Computed values

Task: estimate the PBEsol result for a rutile-type CoF2(100) slab (9.2 Å thick film) (remark: doubtful: the gap is so narrow that the bands may be crossed or inverted).
Answer: calculated E_gap 0.05 eV